Calculated properties

K4AtO6 (R-3c) | r²SCAN | 6p-projected local density of states at the Fermi level per eV per astatine atom 0.001 | 2p-projected local density of states at the Fermi level per eV per oxygen atom 0.99
ZrNi₃Ga₂ (P6₃/mmc) | r²SCAN | 4d-projected local density of states at the Fermi level per eV per zirconium atom 0.76 | 3d-projected local density of states at the Fermi level per eV per nickel atom 0.50 | 4s-projected local density of states at the Fermi level per eV per gallium atom 0.036 | 4p-projected local density of states at the Fermi level per eV per gallium atom 0.30
Hf₃Co₂IrGa₃ (P6̄2m) | r²SCAN | 5d-projected local density of states at the Fermi level per eV per hafnium atom 0.67 | 3d-projected local density of states at the Fermi level per eV per cobalt atom 0.73 | 5d-projected local density of states at the Fermi level per eV per iridium atom 0.51 | 4s-projected local density of states at the Fermi level per eV per gallium atom 0.019 | 4p-projected local density of states at the Fermi level per eV per gallium atom 0.52
In2S (P31m) | r2SCAN+rVV10 | 5s-projected local density of states at the Fermi level per eV per indium atom 0.062 | 5p-projected local density of states at the Fermi level per eV per indium atom 0.067 | 3p-projected local density of states at the Fermi level per eV per sulfur atom 0.062